Formula & Symmetry & Theory & Result \\
\hline
In2B3Al3N8 & Pm & PET-OMat-S (machine-learned potential) & volume of the unit cell (Z = 1) 160.2 Å³ \\
lanthanum niobium sulfide LaNbS4 & C2/c, monoclinic & DFT-r2SCAN & volume of the unit cell 567.2 Å³; number of atoms in the cell 24 \\
AgTeF6 & Fm-3m, cubic & vdW-DF-cx & volume of the unit cell (32 atoms) 649.4 Å³ \\
Au4CuSn4 & I-42m & DFT-HSE06 & volume of the unit cell 397.4 Å³; number of formula units Z 2 \\